crystal & space group & theory & result \\
\hline
Fe₂MnGa & F4̄3m & r2SCAN meta-GGA & computed bandgap 0.0 eV \\
SrGe₂O₅ & P1̄ & r2SCAN meta-GGA & α_e 1.68; e⁻ polaron binding energy 114 meV; m*_pol (electron) 0.48 m₀; hole Fröhlich parameter α_h 5.27; E_b (hole polaron) 383 meV; average energy of the polar longitudinal-optic modes 67 meV \\